crystal & symmetry & theory & result & experimental value \\
\hline
AlB2-type ZrB2 & P6/mmm, no. 191 & DFT (r2SCAN) & shear modulus of elasticity 239 GPa; Young's modulus E 540 GPa & shear modulus = 220 GPa (ceramic), Young's modulus = 500 GPa (ceramic, 298 K) \\
InCrTeO6 & P-31c & r2SCAN+U & shear modulus of elasticity 87.6 GPa; Young's modulus E 225 GPa; Poisson's coefficient ν 0.29; crystallographic density Dx 6.29 g/cc; bulk modulus (K) 171 GPa; elastic anisotropy index Aᵁ 0.19 & - \\
orthorhombic NaHF2 & Pnnm, no. 58 & DFT (r2SCAN) & shear modulus of elasticity 15.2 GPa; Young's modulus E 40.1 GPa; Poisson's coefficient ν 0.32; crystallographic density Dx 2.37 g/cc; bulk modulus (K) 36.2 GPa; elastic anisotropy index Aᵁ 0.59 & NaHF2 (R-3m): density = 2.14 g/cm³ \\
rhombohedral Cu4NaAs2 & R-3m, no. 166 & DFT (r2SCAN) & shear modulus of elasticity 21.8 GPa; Young's modulus E 58.7 GPa; Poisson's coefficient ν 0.34; crystallographic density Dx 6.26 g/cc; bulk modulus (K) 53.5 GPa; elastic anisotropy index Aᵁ 4.3 & - \\
hexagonal Rb2Se2 & P-62m, no. 189 & DFT (r2SCAN) & shear modulus of elasticity 7 GPa; Young's modulus E 19 GPa & - \\
orthorhombic Ga4Ru3Ni & Pmmm, no. 47 & DFT (r2SCAN) & shear modulus of elasticity 100 GPa; Young's modulus E 259 GPa & - \\
PtAg2Au9 & P4/mmm & DFT (r2SCAN) & shear modulus of elasticity 26.6 GPa; Young's modulus E 75.3 GPa; Poisson's coefficient ν 0.42; crystallographic density Dx 17.5 g/cc; bulk modulus (K) 151 GPa; elastic anisotropy index Aᵁ 0.97 & - \\
monoclinic InCa2Ge & P2_1/m, no. 11 & DFT (r2SCAN) & shear modulus of elasticity 29.4 GPa; Young's modulus E 71.8 GPa; Poisson's coefficient ν 0.22; crystallographic density Dx 3.98 g/cc; bulk modulus (K) 42.3 GPa; elastic anisotropy index Aᵁ 0.44 & - \\
BaZnSn & P63/mmc & DFT (r2SCAN) & shear modulus of elasticity 29.1 GPa; Young's modulus E 70.2 GPa; Poisson's coefficient ν 0.20; crystallographic density Dx 5.61 g/cc; bulk modulus (K) 38.8 GPa; elastic anisotropy index Aᵁ 0.26 & - \\
tetragonal Bi2PdRuZr2 & I-42d, no. 122 & DFT (r2SCAN) & shear modulus of elasticity 52.0 GPa; Young's modulus E 137 GPa; Poisson's coefficient ν 0.32; crystallographic density Dx 10 g/cc; bulk modulus (K) 126 GPa; elastic anisotropy index Aᵁ 0.00 & - \\
hexagonal In2PdSc6 & P-62m, no. 189 & DFT (r2SCAN) & shear modulus of elasticity 37.2 GPa; Young's modulus E 95.4 GPa; Poisson's coefficient ν 0.28; crystallographic density Dx 4.91 g/cc; bulk modulus (K) 72.9 GPa; elastic anisotropy index Aᵁ 0.22 & - \\
monoclinic AuAgO2 & P2_1/c, no. 14 & DFT (r2SCAN) & shear modulus of elasticity 21.1 GPa; Young's modulus E 58.0 GPa; Poisson's coefficient ν 0.38; crystallographic density Dx 9.67 g/cc; bulk modulus (K) 72.9 GPa; elastic anisotropy index Aᵁ 4.0 & - \\
Ti2V5Al & P4/mmm & DFT (r2SCAN) & shear modulus of elasticity 73 GPa; Young's modulus E 185 GPa & - \\
orthorhombic Al3W4B4 & Immm, no. 71 & DFT (PBEsol) & shear modulus of elasticity 154 GPa; Young's modulus E 384 GPa & - \\
monoclinic Ir2SbO6 & C2/m, no. 12 & r2SCAN+rVV10 & shear modulus of elasticity 113 GPa; Young's modulus E 291 GPa & - \\
tetragonal Ga2MgSe4 & I-42m, no. 121 & r2SCAN+rVV10 & shear modulus of elasticity 21.0 GPa; Young's modulus E 54.2 GPa; Poisson's coefficient ν 0.29; crystallographic density Dx 4.58 g/cc; bulk modulus (K) 42.4 GPa; elastic anisotropy index Aᵁ 1.9 & - \\
tetragonal Pd5MgYP2 & P4/mmm, no. 123 & DFT (r2SCAN) & shear modulus of elasticity 58.2 GPa; Young's modulus E 154 GPa; Poisson's coefficient ν 0.32; crystallographic density Dx 8.27 g/cc; bulk modulus (K) 145 GPa; elastic anisotropy index Aᵁ 0.29 & - \\
cubic NiCoMnGe & F-43m, no. 216 & DFT (r2SCAN) & shear modulus of elasticity 85 GPa; Young's modulus E 219 GPa & - \\
rhombohedral GaZnIr2Sc4 & R-3m, no. 166 & DFT (r2SCAN) & shear modulus of elasticity 52.7 GPa; Young's modulus E 139 GPa; Poisson's coefficient ν 0.32; crystallographic density Dx 8.33 g/cc; bulk modulus (K) 129 GPa; elastic anisotropy index Aᵁ 0.38 & - \\
orthorhombic Zn3Rh2Li & Cmmm, no. 65 & r2SCAN+rVV10 & shear modulus of elasticity 59 GPa; Young's modulus E 154 GPa & - \\
tetragonal Sn2CsBr5 & I4/mcm, no. 140 & r2SCAN+rVV10 & shear modulus of elasticity 9.3 GPa; Young's modulus E 23.0 GPa; Poisson's coefficient ν 0.24; crystallographic density Dx 4.73 g/cc; bulk modulus (K) 14.1 GPa; elastic anisotropy index Aᵁ 0.56 & - \\
gamma-FeO2H & Cmc2_1, no. 36 & r2SCAN+U+rVV10 & shear modulus of elasticity 51.4 GPa; Young's modulus E 132 GPa; Poisson's coefficient ν 0.28; crystallographic density Dx 4.01 g/cc; bulk modulus (K) 89.6 GPa; elastic anisotropy index Aᵁ 2.4 & density = 3.961 g/cm³ (lepidocrocite, X-ray); FeO2H (goethite, Pnma): bulk modulus = 140.3 GPa (298 K, fitted with K' = 4.6, diamond anvil cell XRD) \\
HoRhZn & Pnma & DFT (r2SCAN) & shear modulus of elasticity 33.5 GPa; Young's modulus E 91.5 GPa; Poisson's coefficient ν 0.37; crystallographic density Dx 10.1 g/cc; bulk modulus (K) 114 GPa; elastic anisotropy index Aᵁ 0.73 & - \\
tetragonal Ga2ZnCu5 & P4/mmm, no. 123 & DFT (r2SCAN) & shear modulus of elasticity 37.9 GPa; Young's modulus E 104 GPa; Poisson's coefficient ν 0.38; crystallographic density Dx 8.71 g/cc; bulk modulus (K) 140 GPa; elastic anisotropy index Aᵁ 16 & - \\
SnSbSe3 & R3m & r2SCAN+rVV10 & shear modulus of elasticity 12 GPa; Young's modulus E 33 GPa & - \\
trigonal Bi2AgNi & P-3m1, no. 164 & r2SCAN+rVV10 & shear modulus of elasticity 28 GPa; Young's modulus E 77 GPa & - \\
tetragonal Mo5NbTa2 & I4/mmm, no. 139 & DFT (r2SCAN) & shear modulus of elasticity 99.2 GPa; Young's modulus E 262 GPa; Poisson's coefficient ν 0.32; crystallographic density Dx 11.8 g/cc; bulk modulus (K) 246 GPa; elastic anisotropy index Aᵁ 0.39 & - \\
orthorhombic PtSb2 & Pnnm, no. 58 & DFT (r2SCAN) & shear modulus of elasticity 58.7 GPa; Young's modulus E 150 GPa; Poisson's coefficient ν 0.28; crystallographic density Dx 10.2 g/cc; bulk modulus (K) 112 GPa; elastic anisotropy index Aᵁ 0.67 & PtSb2 (Pa-3): density = 10.964 g/cm³ (300 K) \\
triclinic C6H12MnN8O4 & P-1, no. 2 & r2SCAN+rVV10 & shear modulus of elasticity 8.0 GPa; Young's modulus E 21.1 GPa; Poisson's coefficient ν 0.32; crystallographic density Dx 1.77 g/cc; bulk modulus (K) 19.5 GPa; elastic anisotropy index Aᵁ 2.2 & - \\
orthorhombic Al5Pt2Mg & Immm, no. 71 & DFT (r2SCAN) & shear modulus of elasticity 31.8 GPa; Young's modulus E 86.0 GPa; Poisson's coefficient ν 0.35; crystallographic density Dx 6.66 g/cc; bulk modulus (K) 88.1 GPa; elastic anisotropy index Aᵁ 6.0 & - \\
rhombohedral PdO2 & R-3m, no. 166 & r2SCAN+rVV10 & shear modulus of elasticity 48.0 GPa; Young's modulus E 121 GPa; Poisson's coefficient ν 0.26; crystallographic density Dx 6.72 g/cc; bulk modulus (K) 55.1 GPa; elastic anisotropy index Aᵁ 6.8 & PdO2 (rutile, P42/mnm): density = 7.44 g/cm³ (powder, pycnometric) \\
cubic Co6Y12Ca & Im-3, no. 204 & DFT (r2SCAN) & shear modulus of elasticity 20.8 GPa; Young's modulus E 53.4 GPa; Poisson's coefficient ν 0.28; crystallographic density Dx 4.96 g/cc; bulk modulus (K) 40.6 GPa; elastic anisotropy index Aᵁ 0.01 & - \\